Calculated properties

## AuGaSeTe (Cc)
DFT-PBEsol results
volume of the conventional unit cell (16 atoms): 427.3 Å³

## cubic GeTe (Fm-3m)
r²SCAN+rVV10 results
volume of the unit cell: 210.1 Å³
number of atoms in the cell: 8

## W2S3Se (Pmm2)
MACE-MPA-0+D3(BJ) (machine-learned potential) results
volume of the conventional unit cell: 222.0 Å³
number of atoms in the cell: 12

## MnNi (P4/mmm)
HSE06+D3 results
remark: D3 may have made this false
conventional cell volume (Z = 1): 25.00 Å³

## Cs₂S (#136)
PBEsol+D3(BJ) results
volume of the conventional unit cell (6 atoms): 290.6 Å³

## HgZn3Te4 (Cm)
Stillinger-Weber (force field) results
cell volume: 473.9 Å³
number of formula units Z: 2

## TiAg (Pm-3m)
EAM (force field) results
conventional cell volume (Z = 1): 35.75 Å³

## Nb₂GaC MAX phase (#194)
DFT-r2SCAN results
cell volume: 115.6 Å³
number of atoms in the cell: 8
volume per atom: 14.45 Å³